CuCoIrS4 in Imma | r2SCAN meta-GGA | net magnetic moment: 0.00 μB per formula unit